DFT results

## Ti2Ni2InSb (I-42d)
r2SCAN results
remark: signs depend on the cell's orientation
e14: 0.76 C/m2
e36: 0.73 C/m2

## cubic Ag₃(SeO₄)F (P4̄3m, no. 215)
r2SCAN results
remark: signs depend on the cell's orientation
e14: 0.66 C/m2

## rhombohedral NiTi(PO₄)₂ (R3, no. 146)
r2SCAN+U and HSE06 results
remark: signs depend on the cell's orientation
e11: 0.07 C/m2
e14: -0.01 C/m2
e15: -0.11 C/m2
e22: 0.02 C/m2
e31: -0.05 C/m2
e33: -0.19 C/m2

## SrLa2ZrO6 (R3)
r2SCAN results
remark: signs depend on the cell's orientation
e11: -0.27 C/m2
e14: -0.02 C/m2
e15: -0.37 C/m2
e22: -0.10 C/m2
e31: -0.60 C/m2
e33: -1.21 C/m2

## orthorhombic Rb₂Ga₂P₂S₉ (Pmn2₁, no. 31)
r2SCAN+rVV10 and r2SCAN results
remark: signs depend on the cell's orientation
e15: -0.08 C/m2
e24: -0.07 C/m2
e31: -0.03 C/m2
e32: -0.04 C/m2
e33: 0.05 C/m2

## orthorhombic SrLaAl₃O₇ (Cmm2, no. 35)
r2SCAN results
remark: signs depend on the cell's orientation
e15: 0.35 C/m2
e24: -0.51 C/m2
e31: 0.12 C/m2
e32: 0.05 C/m2
e33: 0.14 C/m2

## monoclinic Ca₇NbSi₄O₁₇F (Pc, no. 7)
r2SCAN results
remark: signs depend on the cell's orientation
e31: 0.11 C/m2
e32: -0.08 C/m2
e33: 0.29 C/m2
e35: 0.00 C/m2

## triclinic La₃Mo₂O₁₀ (P1, no. 1)
r2SCAN+U and HSE06 results
remark: signs depend on the cell's orientation
e11: 0.01 C/m2
e12: 0.01 C/m2
e13: 0.13 C/m2
e14: 0.16 C/m2
e15: -0.24 C/m2
e16: 0.39 C/m2